Calculated properties

crystal	space group	case	theory	remark	result
Im-3m W (111)/R-3c FeBO$_{3}$ (0001) interface	-	-	r2SCAN+rVV10	this method failed a lab check: work of separation	work of separation 2.22 J/m²
Nd$_{2}$O$_{7}$Tc$_{2}$	No. 227	evaluated at temperature T = 300 K	r2SCAN	-	cubic forces at classical thermal displacements percent of harmonic 14; four phonon percent of heat carrying phonons scattering 12; tunnelling percent of conductivity 11